Crystal	Space group	Case	Functional	Maximum long-time d-shell magnetic moment in the paramagnetic phase [Bohr magnetons]	Largest equal-time local magnetic moment of any d shell [Bohr magnetons]	Quasiparticle mass enhancement factor m*/mb
Ba₂CuO₃	No. 71	+1.2% uniaxial strain along [010]	PBEsol+DMFT	0.052	0.677	1.174